DFT results

With DD-RSH-CAM, we obtain for the W_Ga defect in gallium nitride (remark: further charges may be stable) a luminescence band width at 300 K for capture of an electron by the defect with charge +3 of 0.58 eV.
Calculations on the P_As defect in tetragonal As₅Co₅Ta₄ in I4̄ (8g (0.09, 0.21, 0.75)) with r²SCAN with HSE06 band edges yield a luminescence band width at 300 K for capture of an electron by the defect with charge +1 of 0.32 eV.